Simulation summary

We ran r²SCAN on alpha-Zn2V2O7 (space group C2/c) and found that its Vzz at the Zn nucleus is 2.95 ×10²¹ V/m², its Zn quadrupolar asymmetry parameter ηQ is 0.99, its Zn quadrupolar coupling constant CQ (absolute value) is 8.71 MHz, its highest NQR transition frequency for Zn is 2.31 MHz, its Vzz at the V nucleus is 3.19 ×10²¹ V/m² and its V quadrupolar asymmetry parameter ηQ is 0.47.

We ran r²SCAN on Rb2NaIrF6 (space group Fm-3m) and found that its calculated Eg is 2.8 eV.

We ran HSE06 on Ni2TaTi3 (space group Fmm2) (same cell size and shape as Zr3TaNi2) and found that its average DOS within approximately ±0.2 eV of the Fermi level is 0.815 states/eV per atom.

We ran HSE06 on CaCr2(PO4)2 (space group P-1) and found that its largest absolute integrated magnetization in any Cr atomic sphere is 3.15 Bohr magnetons.

When Ti2Ge (space group P4/nmm) is calculated with r²SCAN, the volumetric mass density is 5.72 g/cm3, the energy relative to the most stable decomposition products is 25 meV/atom, the cohesive energy is 5.06 eV atom⁻¹ and the density of states at the Fermi level is 0.64 per eV per atom.

We ran r²SCAN on Sc5Y (space group R32) and found that its occupation n_4d per Y atom is 2.4, its DOS-weighted average of E − EF over occupied Y 4d states is -1.14 eV, its occupation n_3d per Sc atom is 1.8 and its DOS-weighted average of E − EF over occupied Sc 3d states is -0.93 eV.

We ran PBEsol on GaZn2NO2 (space group Cmc21) and found that its bulk modulus is 154 GPa.

When In4GaAs5 (space group I-4) is calculated with MACE-MPA-0 (machine-learned potential), the minimum optical phonon frequency ω_min at the Γ point (imaginary modes negative) is 61.89 1/cm.

We ran r²SCAN on Pd2LaSi3 (space group I4/mmm) and found that its electronic DOS at the Fermi energy is 0.47 per eV per atom.

We ran r²SCAN on MgPd3In3 (space group R-3m) and found that its bare conduction-electron plasma energy Ep is 7.14 eV, its unscreened plasma energy (minimum over polarisation directions) is 7.06 eV, its energy of the lowest-lying plasmon is 11.53 eV, its plasmonic figure of merit −ε′/ε″ at 633 nm is 0.97, its solar-weighted absorptance of an optically thick sample is 27 % and its visible light transmittance of a 10 nm film is 42 %.

When AuGe4 (space group Ccce) is calculated with HSE06 (remark: doubtful: the k-mesh, or the interpolation on it, may be too coarse), the average DOS within approximately ±0.2 eV of the Fermi level is 0.362 states/eV per atom.

We ran r2SCAN+rVV10 on Rb2NaCeAt6 (space group Fm-3m) and found that its occupation n_6p per At atom is 5.5 and its DOS-weighted average of E − E_VBM over occupied At 6p states is -2.18 eV.

When Hg3AsClI2 (space group Pm) is calculated with PBEsol, the calculated Eg (direct) is 0.253 eV.

When Al8BeMg3O16 (space group P63mc) (300 K) is calculated with r²SCAN, the 50% thermal conductivity accumulation frequency at 100 nm grain size is 144 1/cm and the 90% thermal conductivity accumulation frequency at 100 nm grain size is 274 1/cm.

We ran r2SCAN+U on Cu2FeTi3P6O24 (space group P1) and found that its Cu 3d partial density of states at the Fermi level per eV per Cu atom is 3.69, its Fe 3d partial density of states at the Fermi level per eV per Fe atom is 0.006, its Ti 3d partial density of states at the Fermi level per eV per Ti atom is 0.032, its P 3p partial density of states at the Fermi level per eV per P atom is 0.011 and its O 2p partial density of states at the Fermi level per eV per O atom is 0.068.

Measurements on ZrO2 (monoclinic, P21/c) find a formation enthalpy of -261.5 kcal/mol (298 K). We ran revPBE+D3 on ZrO2 (space group P42/nmc) and found that its enthalpy of formation is -3.4 eV atom⁻¹.

We ran r2SCAN+rVV10 on HfB4H16 (space group P-43m) and found that its mean atomic volume is 9 Å³ per atom.

When the Si1−xGex (x = 0.25)/Si1−xSnx (x = 0.125) interface, pseudomorphic on Si(110) is calculated with HSE06 + SOC, the conduction-band offset (Si0.875Sn0.125 minus Si0.75Ge0.25) is -0.281 eV, the valence-band offset (Si0.75Ge0.25 minus Si0.875Sn0.125) is -0.256 eV, the calculated energy gap of Si0.75Ge0.25 is 0.907 eV and the calculated energy gap of Si0.875Sn0.125 is 0.370 eV.

We ran r²SCAN on Ir6CrW (space group P4/mmm) and found that its Bader partial charge averaged over W sites is 1.36 e, its Bader partial charge averaged over Cr sites is 1.15 e and its Bader partial charge averaged over Ir sites is -0.42 e.

When MoVSrO6 (space group P1) is calculated with r2SCAN+U, the 44 component of the elastic stiffness tensor in Voigt notation is 38.6 GPa, the 55 component of the elastic stiffness tensor in Voigt notation is 39.0 GPa, the 66 component of the elastic stiffness tensor in Voigt notation is 60.5 GPa, the 14 component of the elastic stiffness tensor in Voigt notation is -2.3 GPa, the 15 component of the elastic stiffness tensor in Voigt notation is -20.9 GPa and the 16 component of the elastic stiffness tensor in Voigt notation is 0.7 GPa.

When In2S3 (indium sulfide) (space group I41md) is calculated with PET-OMat-S (machine-learned potential), the orientation-averaged phonon thermal conductivity at room temperature is 1.593 W m-1 K-1, the lattice thermal conductivity κ⊥ (normal to c) at room temperature is 1.582 W m-1 K-1, the κL,c(300 K) is 1.615 W m-1 K-1 and the isotopically pure lattice thermal conductivity κ_pure at room temperature, averaged over x, y and z is 1.595 W m-1 K-1.

When Ru2SbTe3 (space group Pm) is calculated with r²SCAN, the mean imaginary part of the interband dielectric function from 800 to 2500 nm is 8.0.

We ran BEEF-vdW on Cr2K3P3S12 (space group P21/c) (remark: it relaxed far from the starting structure) and found that its lattice parameter a is 10.055 Å, its b-axis length is 12.606 Å, its lattice parameter c is 19.595 Å and its β is 114.36 degrees.

We ran r²SCAN on InPd3Mg2 (space group P-3m1) and found that its optical dielectric constant (real part, 633 nm) is -8.4 and its imaginary relative permittivity (2nk) at 633 nm is 4.7.

We ran r²SCAN on Rh3PtB2 (space group Pm) and found that its electronic DOS at the Fermi energy is 0.61 per eV per atom.

When a neutral S vacancy (site 3 of 4) in Mg2Pb5S7 (space group C2/m) (42-atom cell, from the pure elements) is calculated with vdW-DF3-opt1 (remark: doubtful: it includes the strain energy of another functional's geometry), the formation energy is 2.2 eV.

We ran r2SCAN+rVV10 on Y4N3 (space group R-3m) and found that its reflectance trough wavelength is 450 nm and its reflectance at the dip is 11 %.

We ran r2SCAN+U shifted to the HSE06 gap on Al2CoTeO8 (space group Cmmm) and found that its long-wavelength refractive index is 2.28, its electronic contribution to the dielectric constant is 5.21, its real part of the complex refractive index at 589 nm is 2.69, its long-wavelength refractive-index anisotropy is 0.496, its refractive-index anisotropy at 589 nm is 1.231 and its direct absorption edge (α = 1 μm⁻¹) is 2.35 eV.

We ran r²SCAN on half-Heusler PtLuSb (space group F-43m) and found that its volumetric mass density is 11.93 g/cm3, its energy relative to the most stable decomposition products is -215 meV/atom and its cohesive energy is 5.50 eV atom⁻¹.

We ran r²SCAN on ZnNb2Hf (space group P4/mmm) and found that its intraband plasma frequency is 4.34 eV, its Fermi-surface rms average of vF is 4.26 ×10⁵ m/s, its electrical resistivity times electron MFP is 11.9 ×10⁻¹⁶ Ω m², its min. plasma freq. is 4.25 eV, its largest intraband plasma frequency is 4.52 eV and its ρλ product along the best axis is 11.1 ×10⁻¹⁶ Ω m².

We ran r²SCAN on CrZn3N4 (space group Pmn21) and found that its static relative permittivity is 17.

We ran r2SCAN+U+rVV10 on Fe2NaRbI8 (space group P-3) and found that its calculated Eg (direct) is 1.61 eV and its calculated SOC-corrected band gap is 1.41 eV.